Computed values

With r²SCAN+rVV10 shifted to the HSE06 gap, we obtain for vanadium oxytrifluoride [P21/c, No. 14] a refractive index at 589 nm (along c) of 1.83, a refractive index at 589 nm (along b) of 2.05 and a refractive index at 589 nm (perpendicular to the bc plane) of 2.10.
Calculations on NaSbBr2Cl4 [P42/m] with r²SCAN+rVV10 shifted to the HSE06 gap yield a refractive index at 589 nm (across c) of 1.98 and a refractive index at 589 nm (along c) of 1.97.
With r²SCAN shifted to the HSE06 gap, we obtain for Na9LuSi4S12 [C2, No. 5] a refractive index at 589 nm (perpendicular to the bc plane) of 2.08, a refractive index at 589 nm (along c) of 2.18 and a refractive index at 589 nm (along b) of 2.18.
With r²SCAN shifted to the HSE06 gap, we obtain for Sr2Cu3O4I2 [I4/mmm, No. 139] a refractive index at 589 nm (across c) of 2.47 and a refractive index at 589 nm (along c) of 1.93.
Calculations on CoC4O4·6H2O [P21/c, No. 14] with r²SCAN+U+rVV10 shifted to the HSE06 gap yield a refractive index at 589 nm (along b) of 1.57, a refractive index at 589 nm (at 25° from c) of 1.60 and a refractive index at 589 nm (at 31° from a) of 1.82.
Calculations on KLuSiS4 [P21] with r²SCAN shifted to the HSE06 gap yield a refractive index at 589 nm (nearly perpendicular to the ab plane) of 2.15, a refractive index at 589 nm (along b) of 2.20 and a refractive index at 589 nm (at 3° from a) of 2.26.
Calculations on Rb2InTiI6 [P-1, No. 2] with r²SCAN+U+rVV10 shifted to the HSE06 gap yield a refractive index at 589 nm (at 31° from a) of 2.08, a refractive index at 589 nm (at 14° from b) of 2.29 and a refractive index at 589 nm (at 51° from c) of 2.65.
With r²SCAN+rVV10 shifted to the HSE06 gap, we obtain for K3TlNp2S6 [C2/m] a refractive index at 589 nm (at 31° from c) of 2.32, a refractive index at 589 nm (at 17° from b) of 2.54 and a refractive index at 589 nm (at 47° from a) of 2.78.
With r²SCAN+U shifted to the HSE06 gap, we obtain for Fr2MnV2O6Br2 [Cmm2, No. 35] a refractive index at 589 nm (along a) of 1.87, a refractive index at 589 nm (along b) of 1.96 and a refractive index at 589 nm (along c) of 1.93.
With r²SCAN+rVV10 shifted to the HSE06 gap, we obtain for K3Ag3As2 [R-3m, No. 166] a refractive index at 589 nm (across c) of 3.67 and a refractive index at 589 nm (along c) of 3.26.
Calculations on K3ReH8 [I-42m] with r²SCAN shifted to the HSE06 gap yield a refractive index at 589 nm (across c) of 1.83 and a refractive index at 589 nm (along c) of 1.79.
Calculations on MoSe2 [P-6m2] with r²SCAN+rVV10 shifted to the HSE06 gap yield a refractive index at 589 nm (across c) of 4.70 and a refractive index at 589 nm (along c) of 3.30. In experiments on MoSe2 (2H, P63/mmc), the refractive index is 4.22 (single crystal, in the basal plane, 77 K, long-wavelength limit, n-type) and the refractive index is 4.83 (at 750 nm, Kramers-Kronig reflectivity).
Calculations on CsAlP2S7 [C2] with r²SCAN+rVV10 shifted to the HSE06 gap yield a refractive index at 589 nm (nearly perpendicular to the ab plane) of 2.16, a refractive index at 589 nm (along b) of 2.28 and a refractive index at 589 nm (at 5° from a) of 2.35.
Calculations on K2PuTiTe4 [P2/m, No. 10] with r²SCAN+rVV10 shifted to the HSE06 gap yield a refractive index at 589 nm (at 8° from c) of 2.60, a refractive index at 589 nm (nearly perpendicular to the bc plane) of 2.94 and a refractive index at 589 nm (along b) of 3.02.
Calculations on Rb2AsH [Cmcm, No. 63] with r²SCAN+rVV10 shifted to the HSE06 gap yield a refractive index at 589 nm (along a) of 2.47, a refractive index at 589 nm (along b) of 1.95 and a refractive index at 589 nm (along c) of 2.47.
With r²SCAN+rVV10 shifted to the HSE06 gap, we obtain for BaCaZnP2 [Cmc21, No. 36] a refractive index at 589 nm (along a) of 3.55, a refractive index at 589 nm (along b) of 3.82 and a refractive index at 589 nm (along c) of 3.34.